Computed values

- Y5Ge3 in P63/mcm, No. 193: r2SCAN unit cell volume (16 atoms) 402.7 Å³
- TaCu3 in P63/mmc, No. 194: vdW-DF-cx unit cell volume 104.7 Å³, number of atoms in the cell 8